CdSnP<sub>2</sub> (101) [I-42d] on top of CdSnAs<sub>2</sub> (101) [I-42d], coincidence cell 3 by r2SCAN+rVV10 (remark: not checked against measurements) => valence band step from CdSnAs<sub>2</sub> to CdSnP<sub>2</sub> -0.33 eV, conduction band step from CdSnAs<sub>2</sub> to CdSnP<sub>2</sub> 0.50 eV
orthorhombic ordered In<sub>0.5</sub>Ga<sub>0.5</sub>P<sub>0.5</sub>Sb<sub>0.5</sub> (Pmm2), on the lattice of InGaAsSb by CHGNet 0.3.0 (machine-learned potential) => wavenumber of the lowest-lying optical phonon at the Brillouin zone centre (negative if imaginary) 18.12 1/cm
Sr2EuAmO6 (P21/c) by DFT-r2SCAN => Bader volume averaged over Sr sites 17.1 Å³, Bader volume averaged over Eu sites 15.0 Å³, Bader volume averaged over Am sites 14.4 Å³, Bader volume averaged over O sites 15.1 Å³
tetragonal Bi<sub>2</sub>EuO<sub>4</sub>I (P4/mmm), at 300 K by DFT-r2SCAN => median phonon mean free path for heat conduction 20 nm, median v<sub>g</sub> of heat-carrying phonons 1.9 km s⁻¹, median lifetime of the phonons responsible for heat conduction 12 ps
triclinic CrTiP<sub>2</sub>O<sub>8</sub> (P1) by r2SCAN+U => shear modulus G 56.2 GPa, Young modulus 148 GPa, Poisson coefficient 0.32, ρ 3.27 g/cc, hydrostatic bulk modulus 134 GPa, universal elastic anisotropy (A<sub>U</sub>) 0.29
cubic NiCo<sub>2</sub>S<sub>4</sub> (nickel cobalt sulphide) (Fd-3m) by DFT-r2SCAN => shear modulus G 59.3 GPa, Young modulus 155 GPa, Poisson coefficient 0.31, ρ 5.04 g/cc, hydrostatic bulk modulus 135 GPa, universal elastic anisotropy (A<sub>U</sub>) 0.01
SrAgP (P63/mmc), holes by r2SCAN + SOC (remark: The undoped crystal's own electrons and holes change the coefficient by 10 μV/K or more up to 10¹⁸ per cm³ at 600 K and up to 10¹⁹ at 900 K, and the second set's often at heavier doping and lower temperature too. Those values hang on the gap, and on giving electrons and holes the same relaxation time. r2SCAN usually makes a gap too narrow. HSE06 gives these bands a gap of 0.89 eV) => thermopower at 600 K for a doping level of 1e+18 cm⁻³ 452 μV K⁻¹, thermopower at 600 K for a doping level of 1e+19 cm⁻³ 279 μV K⁻¹, thermopower at 600 K for a doping level of 1e+20 cm⁻³ 114 μV K⁻¹
rhombohedral BaSnF₆ (R3̄), native tin interstitial by r2SCAN with HSE06 band edges (remark: further charges may be stable) => 0–0 transition energy for hole capture starting from charge state 0 4.90 eV, reorganization energy for hole capture by the q = 0 defect 1.48 eV, mean phonon energy E<sub>ph</sub> for capture of a hole by the 0 charge state 36 meV, S (Huang–Rhys, lower bound) for h⁺ capture at q = 0 41.5, classical hole capture barrier (q = 0) 1.97 eV, E<sub>em</sub> (radiative h⁺ capture, initial charge 0) 3.42 eV